First-principles data

TiNbGa$_2$ in No. 123 was studied in LDA, where its N(E) within ~0.2 eV of E$_F$ equals 0.521 states/eV per atom and its mean Fermi velocity ⟨v$_F$⟩ equals 4.970 10⁵ m/s.
BaAu$_2$Ge in No. 194 was studied in r²SCAN, where its N(E) within ~0.2 eV of E$_F$ equals 0.387 states/eV per atom.
Within HISS, ordered Hf$_{0.5}$Ti$_{0.5}$Au in No. 12 (uniaxial [100] strain of +1.2%) is found to have a N(E) within ~0.2 eV of E$_F$ of 0.289 states/eV per atom, a spin polarization P close to the Fermi level of -6.98 % and a largest local magnetic moment (spin contribution) of 1.382 Bohr magnetons.
Within r2SCAN+SOC, NbMoRh$_2$Al$_4$ in No. 115 is found to have a N(E) within ~0.2 eV of E$_F$ of 0.669 states/eV per atom.
β-Bi$_2$Pd was studied in LDA, where its N(E) within ~0.2 eV of E$_F$ equals 0.418 states/eV per atom and its mean Fermi velocity ⟨v$_F$⟩ equals 8.638 10⁵ m/s.
Within HISS, MnCo$_2$In$_3$ in No. 123 (remark: doubtful: it relaxed to a cell whose proportions differ from the given one's by over 8%) is found to have a N(E) within ~0.2 eV of E$_F$ of 0.279 states/eV per atom, a spin polarization P close to the Fermi level of -0.04 % and a largest local magnetic moment (spin contribution) of 4.611 Bohr magnetons.
CeNi$_2$Si$_2$ in No. 139 was studied in LDA, where its N(E) within ~0.2 eV of E$_F$ equals 1.137 states/eV per atom.
Within r²SCAN, NiCu3Ga2 in P-3m1 is found to have a N(E) within ~0.2 eV of E$_F$ of 0.495 states/eV per atom.
Within LDA, NdAlSi$_2$ in No. 164 (+1.6% isotropic strain within the (0001) plane) is found to have a N(E) within ~0.2 eV of E$_F$ of 3.302 states/eV per atom, a spin polarization P close to the Fermi level of 90.07 % and a largest local magnetic moment (spin contribution) of 3.226 Bohr magnetons.
Within PBEsol, Ag2CdPbS2Se2 in Fmm2 is found to have a N(E) within ~0.2 eV of E$_F$ of 0.224 states/eV per atom.
Within PBEsol, Ga$_5$N$_2$PAs$_2$ in No. 160 (-1.6% isotropic strain within the (0001) plane) is found to have a N(E) within ~0.2 eV of E$_F$ of 0.052 states/eV per atom, a total energy per atom referenced to zero strain of 5.413 meV/atom and an average in-plane stress (tensile positive) of -3.204 GPa.
Bi5SiS4 in I4/m was studied in HSE06, where its N(E) within ~0.2 eV of E$_F$ equals 0.431 states/eV per atom.